* non-crystalline Sc₄₀O₆₀ (at.%): r²SCAN+rVV10 (remark: a learned potential made the glass) minimum thermal conductivity κ_min at 300 K from the Cahill model 1.2 W/mK, glass-limit thermal conductivity from Cahill's formula for T ≫ Θ_D 1.5 W/mK, P-wave velocity V_P 7.16 km s⁻¹, transverse sound velocity v_t 3.74 km s⁻¹
* amorphous Nb53Ba27Si20 oxide: r²SCAN+rVV10 (remark: a learned potential made the glass) minimum thermal conductivity κ_min at 300 K from the Cahill model 0.73 W/mK, glass-limit thermal conductivity from Cahill's formula for T ≫ Θ_D 0.78 W/mK, P-wave velocity V_P 4.28 km s⁻¹, transverse sound velocity v_t 2.23 km s⁻¹
* non-crystalline Al₀.₆₉Si₀.₃₁O₀.₉₇N₀.₄₅₇: r²SCAN+rVV10 (remark: a learned potential made the glass) minimum thermal conductivity κ_min at 300 K from the Cahill model 1.5 W/mK, glass-limit thermal conductivity from Cahill's formula for T ≫ Θ_D 2.0 W/mK, P-wave velocity V_P 8.35 km s⁻¹, transverse sound velocity v_t 4.68 km s⁻¹
* non-crystalline As₁₄Sb₃₆Se₅₀ (at.%): r²SCAN+rVV10 (remark: a learned potential made the glass; its conductivities tend to be high) minimum thermal conductivity κ_min at 300 K from the Cahill model 0.26 W/mK, glass-limit thermal conductivity from Cahill's formula for T ≫ Θ_D 0.27 W/mK, P-wave velocity V_P 2.24 km s⁻¹, transverse sound velocity v_t 1.20 km s⁻¹
* non-crystalline (TiO₂)₀.₅₇₅(La₂O₃)₀.₁₄₉(SiO₂)₀.₂₇₆: r²SCAN+rVV10 (remark: a learned potential made the glass) minimum thermal conductivity κ_min at 300 K from the Cahill model 1.0 W/mK, glass-limit thermal conductivity from Cahill's formula for T ≫ Θ_D 1.1 W/mK, P-wave velocity V_P 5.50 km s⁻¹, transverse sound velocity v_t 2.92 km s⁻¹
* non-crystalline La₄₀O₆₀ (at.%): r²SCAN+rVV10 (remark: a learned potential made the glass) minimum thermal conductivity κ_min at 300 K from the Cahill model 0.65 W/mK, glass-limit thermal conductivity from Cahill's formula for T ≫ Θ_D 0.69 W/mK, P-wave velocity V_P 4.18 km s⁻¹, transverse sound velocity v_t 2.08 km s⁻¹
* non-crystalline Ge₈Te₄₀Se₅₂ (at.%): r²SCAN+rVV10 (remark: a learned potential made the glass; its conductivities tend to be high) minimum thermal conductivity κ_min at 300 K from the Cahill model 0.23 W/mK, glass-limit thermal conductivity from Cahill's formula for T ≫ Θ_D 0.23 W/mK, P-wave velocity V_P 2.07 km s⁻¹, transverse sound velocity v_t 1.10 km s⁻¹
* non-crystalline (SnO₂)₀.₇₆₅(In₂O₃)₀.₁₃(Ga₂O₃)₀.₁₀₅: r²SCAN+rVV10 (remark: a learned potential made the glass) minimum thermal conductivity κ_min at 300 K from the Cahill model 1.0 W/mK, glass-limit thermal conductivity from Cahill's formula for T ≫ Θ_D 1.1 W/mK, P-wave velocity V_P 5.43 km s⁻¹, transverse sound velocity v_t 2.82 km s⁻¹